Computed values

1. rhombohedral TaBa3NaS6 (R-3c), calculated at 300 K: r2SCAN+rVV10 κ_L 1.7 W/mK, isotopically pure lattice thermal conductivity 1.7 W/mK, lattice contribution to the thermal conductivity with 100 nm grains 1.2 W/mK, phonon thermal diffusivity D_ph 1.1 mm²/s, constant-volume heat capacity 1.49 MJ/(m³ K), anharmonic phonon linewidth as a percentage of phonon frequency (weighted by heat capacity) 3.1
2. cubic Zn2TiSc (Fm-3m): r²SCAN ΔH_f -0.30 eV/atom
3. GeGaSbSe (P3m1): r2SCAN+D3(BJ) min. optical phonon freq. at Γ (imag. as negative) 52.27 cm⁻¹
4. orthorhombic LaGe5 (Immm): r²SCAN maximum phonon frequency 221 cm⁻¹, average phonon frequency 121 cm⁻¹, Debye temperature Θ_D based on the mean phonon frequency ⟨ω⟩ 231 K, largest phonon band gap 16 cm⁻¹, zero-point energy 22.4 meV atom⁻¹, specific heat at constant volume at 298 K 0.289 J/(g K)
5. hexagonal InLaCa (P63/mmc): r²SCAN DOS at the Fermi level 0.15 per eV per atom
6. junction between AlSb and GaSb on a (001) In0.875Ga0.125As substrate: HSE06 + SOC band offset CBM(GaSb) − CBM(AlSb) -0.222 eV, band offset VBM(AlSb) − VBM(GaSb) -0.453 eV, calculated band gap E_g of AlSb 1.33 eV, calculated band gap E_g of GaSb 0.656 eV [experiment: the interface of GaSb with AlSb: conduction band offset 0.51 eV (in size, (100) face, AlSb on GaSb(100), photoemission), valence band offset 0.4 eV (in size, superlattice, photoemission)]
7. tetragonal TaLaO4 (I41/a): HSE06 calculated lowest direct bandgap 6.53 eV, calculated band gap with SOC 6.35 eV
8. cubic VTi3N4 (Pm-3m), calculated at 300 K: r²SCAN size of cubic forces relative to harmonic forces in per cent for classical thermal motion 13, percentage share of four-phonon interactions in the scattering of heat-conducting phonons 28, 100 × κ_C/(κ_P + κ_C) 1
9. cubic GaAu2 (Fm-3m): AM05 ΔH_f -0.10 eV/atom
10. tetragonal PdB2O4 (I-42d), point defect Ge_B, crystallographic site 8d, x/a = 1.0, y/b = 0.25, z/c = 0.12: DD-RSH-CAM (remark: further charges may be stable) E(1+/0) - E_VBM 3.04 eV, E_CBM - E(1+/0) 1.81 eV
11. beta-Ga2O3, In_Ga–C_O pair: r²SCAN (remark: C_O–In_Ga(+4) may not be converged) E(4+/3+) - E_VBM 1.13 eV
12. chalcopyrite GaInSb2: r2SCAN+rVV10 heat capacity per unit mass at 300 K 0.225 J/(g K)
13. tetragonal Zn3Pt2Nb (P4/mmm): r²SCAN ρλ along the c-axis 20.19 10⁻¹⁶ Ω m²
14. CuZnIn2 (Amm2): r²SCAN average atomic basin volume of copper from Bader analysis 16.1 Å³, average atomic basin volume of zinc from Bader analysis 16.2 Å³, average atomic basin volume of indium from Bader analysis 21.6 Å³
15. CdGa4Sb4Se (R3m), Sb on Se's site, in the growth that favours it most: r2SCAN+rVV10 with HSE06 band edges E_f(q = 0, E_F = E_VBM) 0.66 eV, E_f(q = -1, E_F = E_VBM) 0.68 eV
16. CaAgF5 (P21/c): r²SCAN energy above the convex hull 80 meV atom⁻¹, cohesive energy 3.77 eV/atom, crystal density 4.21 g/cc